{"formula": "corundum aluminium oxide", "case": "migration of the fluorine interstitial, q = -1", "xc": "RPA+ on r2SCAN's orbitals", "remark": "this method missed its lab check", "energy barrier for migration in three dimensions [eV]": 2.45}
{"formula": "monoclinic zirconium oxide", "case": "migration of the zinc interstitial, q = 0", "xc": "RPA+ on HSE06's orbitals", "remark": "this method missed its lab check", "migration energy (at least along the [0 1 0] direction) [eV]": 2.79}
{"formula": "WC-type tantalum mononitride", "sg": "P6̄m2, #187", "case": "vacancy-assisted diffusion of substitutional phosphorus on nitrogen sites", "xc": "r²SCAN", "E_mig within the (0 0 1) plane [eV]": 5.12, "maximum E_saddle among steps that move the dopant [eV]": 4.33}
{"formula": "wurtzite gallium(III) nitride", "case": "migration of the bromine interstitial, q = -1", "xc": "HSE", "remark": "this method missed its lab check", "energy barrier for migration in three dimensions [eV]": 1.32}
{"formula": "Ca₃(BH₄)₃(BO₃) (calcium borohydride borate)", "sg": "Cmc2₁, #36", "case": "migration of the calcium interstitial, ion charge: 2, path: the easiest", "xc": "r2SCAN on a learned potential's paths", "barrier height for migration [eV]": 1.96}
{"formula": "eta′-Cu₆Sn₅", "case": "copper vacancy migration, path: the easiest", "xc": "r2SCAN on a learned potential's paths", "barrier height for migration [eV]": 1.04}
{"formula": "zinc-blende boron arsenide", "case": "vacancy-assisted diffusion of substitutional sulfur on arsenic sites, q = 0", "xc": "HSE", "remark": "In r2SCAN the search met a form with two or more host atoms on other elements' sites, 4.0 eV under the path's top; The program warned of excitonic_instability at the lowest form or on the highest hop, so an electronic state may not be the lowest; At the highest saddle the closed shell isn't the lowest electronic state; this method missed its lab check", "energy barrier for migration in three dimensions [eV]": 6.48}
{"formula": "rhombohedral lanthanum aluminum oxide", "case": "migration of the nitrogen interstitial, q = -1", "xc": "CCSD(T) embedded in RPA+", "remark": "this method missed its lab check", "energy barrier for migration in three dimensions [eV]": 1.30}
{"formula": "bcc niobium metal", "sg": "Im3̄m, #229", "case": "vacancy-assisted diffusion of substitutional vanadium on niobium sites", "xc": "r²SCAN", "3D migration energy barrier Em [eV]": 0.85, "maximum E_saddle among steps that move the dopant [eV]": 0.85, "diffusion activation energy Q [eV]": 3.51, "vacancy formation energy [eV]": 2.82, "binding energy of the solute-vacancy pair (positive when bound) [eV]": 0.16, "experiment": "Nb (Im-3m): activation energy of diffusion = 96.8 kcal/mol (for V)"}
{"formula": "α-quartz silicon dioxide", "case": "migration of the gold interstitial, q = +1", "xc": "RPA+ on r2SCAN's orbitals", "remark": "this method missed its lab check", "activation energy for migration along [0 0 1] [eV]": 0.29}
{"formula": "InP", "case": "O migration by the interstitial mechanism, zinc-blende, charge 0", "xc": "CCSD(T) embedded in RPA+", "remark": "The region's orbitals weren't clearly set apart from the rest in both structures, so the two regions may not be alike", "energy barrier for migration in three dimensions [eV]": 2.31}
{"formula": "zinc-blende ZnS", "sg": "F4̄3m, #216", "case": "vacancy-assisted diffusion of substitutional titanium on zinc sites, q = 0", "xc": "HSE", "3D migration energy barrier Em [eV]": 1.24, "maximum E_saddle among steps that move the dopant [eV]": 1.06}
{"formula": "CdTe", "case": "In migration by the vacancy mechanism, zinc-blende, on Cd's site, paired with a vacancy of Cd, charge -1", "xc": "RPA+ on r2SCAN's orbitals", "remark": "this method missed its lab check", "energy barrier for migration in three dimensions [eV]": 1.34}
{"formula": "BaAgScTe₂Se", "sg": "Cmcm, #63", "case": "silver vacancy migration, ion charge: 1, path: the easiest", "xc": "HSE06 on a learned potential's paths", "barrier height for migration [eV]": 0.95}
{"formula": "rhombohedral antimony tritelluride", "case": "antimony vacancy migration, ion charge: 3, path: the easiest", "xc": "r2SCAN+rVV10 on a learned potential's paths", "barrier height for migration [eV]": 1.25}
{"formula": "zinc-blende aluminum arsenide", "case": "migration of the iron interstitial, q = 0, unpaired electrons: 2", "xc": "RPA+ on HSE06's orbitals", "energy barrier for migration in three dimensions [eV]": 0.64}